r²SCAN predicts that CuInAl4O8 [F-43m] has a volume of the unit cell of 555.3 Å³ and a number of atoms in the cell of 56.
GGA-PBE predicts that copper aluminate spinel has a volume of the conventional unit cell of 544.9 Å³ and a number of atoms in the cell of 56.
r²SCAN predicts that La3Ru8P8 [P4/mmm] has a unit cell volume (Z = 1) of 350.2 Å³ and a volume per atom of 18.43 Å³.
PET-OMat-S (machine-learned potential) predicts that ScHf2Fe9 [R-3m] has a unit cell volume (hexagonal axes) of 487.0 Å³ and a number of atoms in the cell of 36.
r2SCAN+rVV10 predicts that MnCl3F4 [P-1] has a volume of the conventional unit cell of 290.7 Å³ and a number of formula units Z of 2.
GGA-PBEsol gives IrNi6AgAl8 [Cmmm] a volume of the unit cell (Z = 2) of 397.8 Å³.
r²SCAN predicts that Cd2BiSbO6 [R-3] has a cell volume V (hexagonal axes, Z = 3) of 428.9 Å³.
DFT-LDA gives MgCuO2 [P-6m2] a unit cell volume (4 atoms) of 42.50 Å³.